Calculated properties

Q: What does r²SCAN give for Cu2GaScS4 (I-42m)?
A: The volume of the conventional unit cell (Z = 2) is 314.8 Å³ and the volume per atom is 19.67 Å³.

Task: estimate the r²SCAN result for HfTi2C3 (Immm).
Answer: volume of the unit cell 131.6 Å³ and number of formula units Z 2